Computed values

[r²SCAN] cubic La21Mn8C12Bi7 (Fm-3m), (110) face, terminated by 2 Bi, with 2 La and 4 La beneath: surface energy = 0.96 J/m²
[r²SCAN] CaMo3P (R-3m): density = 6.36 g/cm³, energy above competing phases = 106 meV/atom, cohesive energy = 4.91 eV/atom, states at Fermi level = 0.39 per eV per atom
[GGA-PBEsol] tetragonal ZrTiZn (P4/nmm): lowest optical phonon at the zone centre (negative if imaginary) = 87.40 cm⁻¹, resistivity from phonons at 300 K (in the basal plane) = 53.29 μΩ cm, resistivity from phonons at 300 K (along c) = 131.0 μΩ cm, electron-phonon coupling constant λ = 0.792, electrons' mean free path at 300 K = 1.782 nm
[HSE] trigonal KAu3Te2 (P-3m1): computed band gap = 1.27 eV
[SevenNet-0 (machine-learned potential)] hexagonal TiNi3Ge2 (P63/mmc): lowest optical phonon at the zone centre (negative if imaginary) = 45.42 cm⁻¹
[HSE] δ′-Ti2N (remark: without LO-TO splitting): highest zone-center phonon = 656 cm⁻¹
[HSE] tetragonal ZnCoGeO4 (P4122): sizes of the largest moments within atomic spheres (Co) = 2.60 μB
[r2SCAN+rVV10 with HSE06 band edges] triclinic C21H14BrClN2 (P-1), missing H atom, site 2i at 0.3 0.9 0.09 (remark: further charges may be stable): transition level above valence band (+1/0) = 0.56 eV, transition level below conduction band (+1/0) = 3.45 eV, transition level above valence band (0/-1) = 3.21 eV, transition level below conduction band (0/-1) = 0.80 eV
[r²SCAN] Sr2Pd6In (C2/m): absorption of a small sphere in water (400 to 700 nm) = 21 μm²/μm³, absorption of a small sphere in water (700 to 1350 nm) = 5.8 μm²/μm³
[r2SCAN+rVV10] tetragonal La5AsTe4 (I4/mmm): resistivity times mean free path along worst axis = 30.7 ×10⁻¹⁶ Ω m²
[r2SCAN+rVV10] monoclinic CsAgSrBr4 (P21/m): field gradient Vzz (Sr) = -4.40 ×10²¹ V/m², field gradient's asymmetry (Sr) = 0.72, quadrupole coupling size (Sr) = 32.5 MHz, highest NQR line (Sr) = 5.17 MHz
[r2SCAN+rVV10] amorphous SiOxNy (N/(N+O) = 0.19) (remark: a learned potential made the glass; this method failed its lab check; its conductivities tend to be low): Allen-Feldman thermal conductivity (600 K) = 1.24 W/(m K)